* MgZrCu3 (Cmcm): r²SCAN real dielectric function ε1(633 nm) -14, absorptive part ε2 of the complex permittivity for 633 nm light 21
* ZrRu4Al3 (P4/mmm): r²SCAN real dielectric function ε1(633 nm) 2.9, absorptive part ε2 of the complex permittivity for 633 nm light 7.6
* YAg₂SnSe₄ (P2/m): r²SCAN real dielectric function ε1(633 nm) 5.8, absorptive part ε2 of the complex permittivity for 633 nm light 8.2
* ErCuAl (P-62m): r²SCAN real dielectric function ε1(633 nm) -1.4, absorptive part ε2 of the complex permittivity for 633 nm light 18
* La₃Pd₃Al₈ (Immm): r²SCAN real dielectric function ε1(633 nm) -2.1, absorptive part ε2 of the complex permittivity for 633 nm light 27
* Ti3NbAu2C2 (P3m1): r²SCAN real dielectric function ε1(633 nm) -0.10, absorptive part ε2 of the complex permittivity for 633 nm light 15
* Rh₃In₂Sn (P-3m1): r²SCAN real dielectric function ε1(633 nm) 2.9, absorptive part ε2 of the complex permittivity for 633 nm light 15
* Y5BiSe4 (C2/m): r2SCAN+rVV10 real dielectric function ε1(633 nm) -0.57, absorptive part ε2 of the complex permittivity for 633 nm light 3.4
* YMg2Ni (Cmcm): r²SCAN real dielectric function ε1(633 nm) -5.4, absorptive part ε2 of the complex permittivity for 633 nm light 22
* BaAg₃Sb₂ (C2/m): r2SCAN+rVV10 real dielectric function ε1(633 nm) 9.7, absorptive part ε2 of the complex permittivity for 633 nm light 14
* La₄CoSnBi (Cmcm): r²SCAN real dielectric function ε1(633 nm) 6.4, absorptive part ε2 of the complex permittivity for 633 nm light 16
* CaNiAl (Pbcm): r²SCAN real dielectric function ε1(633 nm) -4.9, absorptive part ε2 of the complex permittivity for 633 nm light 16